DFT results

derived from AMSET without the carriers' screening of phonons (r2SCAN's bands fitted to HSE06's, with spin-orbit coupling), and from the phonons' Boltzmann equation (r2SCAN+rVV10) predicts that triclinic Ge2Te3 (#1) has a maximum n-type thermoelectric figure of merit at 600 K (κL scaled from 300 K) of 1.21.